Simulation summary

r2SCAN meta-GGA predicts that monoclinic Sr$_2$ErRuO$_6$ (space group P2$_1$/c) has a principal component of the electric field gradient at the strontium site of -4.20 ×10²¹ V/m², a η of the EFG at Sr of 0.53, a size of the Sr NMR quadrupolar coupling C$_Q$ of 31.0 MHz, a highest ν$_{NQR}$(Sr) of 5.05 MHz, a principal component of the electric field gradient at the ruthenium site of 0.44 ×10²¹ V/m² and a η of the EFG at Ru of 0.97.